First-principles data

Ti13Sn3 in Amm2 by r²SCAN => states at the Fermi level per eV per atom of its element (Ti 3d) 0.73, states at the Fermi level per eV per atom of its element (Sn 5s) 0.007, states at the Fermi level per eV per atom of its element (Sn 5p) 0.13
MgCdSi2As4 in I-4, tetragonal, +2.4% [110] uniaxial strain, lateral dimensions fixed by GGA-PBEsol => lowest optical phonon at the zone centre (negative if imaginary) 57.92 cm⁻¹
orthorhombic As2O5, O-site vacancy, site at 0.1 0.32 0.54, multiplicity 4, Wyckoff letter a by r2SCAN with HSE06 band edges => zero phonon line (hole capture at charge +1) 2.52 eV, relaxation energy (hole capture at charge +1) 1.57 eV, mean phonon energy (hole capture at charge +1) 61 meV, lower bound on the Huang Rhys factor (hole capture at charge +1) 25.8, classical barrier to nonradiative capture (hole capture at charge +1) 0.14 eV, emission peak if radiative (hole capture at charge +1) 0.95 eV
Mn2FeMoO6 in P1, triclinic by r2SCAN+U => effective density of valence states at 300 K 1.6e+20 per cm³, distance to the next valence band of its spin 0.48 eV, distance to the valence top of the other spin 0.47 eV